Simulation summary

Crystal & Space group & Theory & Remark & Result & experimental value \\
\hline
VWMoRu & F-43m & SevenNet-l3i5 (machine-learned potential) & - & second-order elastic constant C11 300.0 GPa; second-order elastic constant C12 224.2 GPa; second-order elastic constant C44 -128.8 GPa & - \\
Cs-I & - & HSE06 hybrid DFT & from a calculation that gave no moduli & second-order elastic constant C11 2.2 GPa; second-order elastic constant C12 1.9 GPa; second-order elastic constant C13 1.9 GPa; second-order elastic constant C33 2.2 GPa; second-order elastic constant C44 1.4 GPa; second-order elastic constant C66 1.4 GPa & C11 2.47 GPa (bcc, single crystal, 78 K), C12 2.06 GPa (cubic, single crystal, 78 K), C44 1.44 GPa (bcc, single crystal, 280 K) \\
RbAuC2 & P42/mmc & SevenNet-0 (machine-learned potential) & - & second-order elastic constant C11 165.9 GPa; second-order elastic constant C12 2.76 GPa; second-order elastic constant C13 5.41 GPa; second-order elastic constant C33 13.46 GPa; second-order elastic constant C44 0.23 GPa & - \\
Mg7Si4O14(OH)2 & C2 & DFT-LDA & in the model cell's axes, which needn't be the real crystal's & second-order elastic constant C11 276 GPa; second-order elastic constant C12 75.1 GPa; second-order elastic constant C13 97.4 GPa; second-order elastic constant C33 296 GPa; second-order elastic constant C44 93.8 GPa; second-order elastic constant C66 88.4 GPa & - \\
Zn3Si5 & R-3m & MACE-MPA-0 (machine-learned potential) & - & second-order elastic constant C11 80.31 GPa; second-order elastic constant C12 59.22 GPa; second-order elastic constant C13 74.15 GPa; second-order elastic constant C33 112.0 GPa; second-order elastic constant C44 44.88 GPa & - \\
AgBSe2 & I-42d & PET-OMAD-S (machine-learned potential) & doubtful: the cell is unstable against strain in DFT & second-order elastic constant C11 119.4 GPa; second-order elastic constant C12 75.53 GPa; second-order elastic constant C13 67.38 GPa; second-order elastic constant C33 88.21 GPa; second-order elastic constant C44 -105.9 GPa & - \\
BiV2F9 & P321 & PET-OMat-S (machine-learned potential) & doubtful: it relaxed to a cell whose proportions differ from the given one's by over 8% & second-order elastic constant C11 17.47 GPa; second-order elastic constant C12 -20.87 GPa; second-order elastic constant C13 7.12 GPa; second-order elastic constant C33 61.21 GPa; second-order elastic constant C44 38.12 GPa & - \\
euclase (BeAlSiO4(OH)) & - & r2SCAN meta-GGA & - & second-order elastic constant C11 298 GPa; second-order elastic constant C12 87.4 GPa; second-order elastic constant C13 105 GPa; second-order elastic constant C33 327 GPa; second-order elastic constant C44 108 GPa; second-order elastic constant C66 82.9 GPa & - \\
SiB6 & Pm-3m & RPBE & from a calculation that gave no moduli & second-order elastic constant C11 393 GPa; second-order elastic constant C12 21.3 GPa; second-order elastic constant C13 21.3 GPa; second-order elastic constant C33 393 GPa; second-order elastic constant C44 -10.4 GPa; second-order elastic constant C66 -10.4 GPa & - \\
MnFe2F8 & I-42m & CHGNet 0.3.0 (machine-learned potential) & not the ground state & second-order elastic constant C11 130.8 GPa; second-order elastic constant C12 80.32 GPa; second-order elastic constant C13 68.17 GPa; second-order elastic constant C33 95.92 GPa; second-order elastic constant C44 18.88 GPa & - \\
K2MgSnSe4 & I-4 & PET-OMAD-S (machine-learned potential) & doubtful: the cell is unstable against strain in DFT & second-order elastic constant C11 52.08 GPa; second-order elastic constant C12 18.18 GPa; second-order elastic constant C13 15.16 GPa; second-order elastic constant C33 18.03 GPa; second-order elastic constant C44 8.22 GPa & - \\